{"compound": "amorphous O0.6La0.4", "system": "point defect Rh_La, mean over sites", "method": "HSE06", "remark": "this method missed its lab check; a learned potential made the glass", "ε_vert(-1→0) − E_VBM [eV]": 1.11, "vertical (Franck–Condon) -1 → 0 transition level below the CBM [eV]": 3.66, "ε_vert(-1→-2) − E_VBM [eV]": 4.04, "vertical (Franck–Condon) -1 → -2 transition level below the CBM [eV]": 0.73, "ε_vert(-2→-1) − E_VBM [eV]": 1.79, "vertical (Franck–Condon) -2 → -1 transition level below the CBM [eV]": 2.98}